Fe3InSn5 (P6/mmm); r2SCAN; lightness in the CIE L*a*b* color space: 84; a*: -2; CIELAB yellow-blue coordinate b*: 0.00; colour coordinate C* (CIELAB): 2
Sc2AuGe (P21/m); r2SCAN (remark: metallic, and in good metals electrons carry most of the heat); B/G ratio: 2.16; speed of longitudinal sound waves: 4.66 km s⁻¹; v_t: 2.49 km s⁻¹; average elastic wave velocity v_m: 2.79 km s⁻¹; T_D: 306 K; minimum lattice thermal conductivity κ_min: 0.73 W/(m·K)
K3Tb(PO4)2 (P21/m), T/K = 300; r2SCAN; median heat-carrier MFP: 9.7 nm; median group velocity of heat-carrying phonons: 2.6 km s⁻¹; median relaxation time τ of the heat carriers: 3.5 ps
ordered Mg0.4Zn0.6S0.8Te0.2 (R3m); LDA; formation energy per atom: -0.92 eV atom⁻¹
NbMo5 (Cmmm); PBEsol; elastic Debye temperature θ_D: 454.4 K
Ga4Ge3 (Pm); r2SCAN; density ρ: 5.61 g/cc; formation energy ΔE_cp relative to the most competing phases: 46 meV/atom; cohesive energy per atom: 3.24 eV atom⁻¹; D(E_F): 0.20 per eV per atom
Rb2AgPuCl6 (I4/m); r2SCAN+rVV10; average electron effective mass: 10.00 m₀
MnScCl6 (C2); r2SCAN+U+rVV10; mean Bader charge on manganese atoms: 1.61 e; mean Bader charge on scandium atoms: 2.01 e; mean Bader charge on chlorine atoms: -0.60 e